- orthorhombic FeTi6N4 (Cmcm): DFT (r2SCAN) mean Bader charge (Fe) -1.97 e, mean Bader charge (Ti) 1.55 e, mean Bader charge (N) -1.83 e
- Rb2Pb3O6 (C2/m): DFT (r2SCAN) mean Bader charge (Rb) 0.86 e, mean Bader charge (Pb) 1.78 e, mean Bader charge (O) -1.18 e
- hexagonal Zr6IrIn2 (P-62m): DFT (r2SCAN) mean Bader charge (Zr) 1.00 e, mean Bader charge (Ir) -2.75 e, mean Bader charge (In) -1.63 e
- orthorhombic BaCu2HfS4 (I222): DFT (r2SCAN) mean Bader charge (Ba) 1.55 e, mean Bader charge (Cu) 0.39 e, mean Bader charge (Hf) 2.13 e, mean Bader charge (S) -1.12 e
- monoclinic Ti3PdC (C2/m): DFT (r2SCAN) mean Bader charge (Ti) 1.30 e, mean Bader charge (Pd) -1.65 e, mean Bader charge (C) -2.26 e
- RaSrAs6 (Cm): r2SCAN+rVV10 mean Bader charge (Ra) 1.36 e, mean Bader charge (Sr) 1.46 e, mean Bader charge (As) -0.47 e
- monoclinic Tl2InUS4 (P2/m): r2SCAN+rVV10 mean Bader charge (Tl) 0.58 e, mean Bader charge (In) 1.33 e, mean Bader charge (U) 1.97 e, mean Bader charge (S) -1.12 e
- tetragonal AgMnOSe (P4/nmm): DFT (r2SCAN) mean Bader charge (Ag) 0.31 e, mean Bader charge (Mn) 1.55 e, mean Bader charge (O) -1.28 e, mean Bader charge (Se) -0.58 e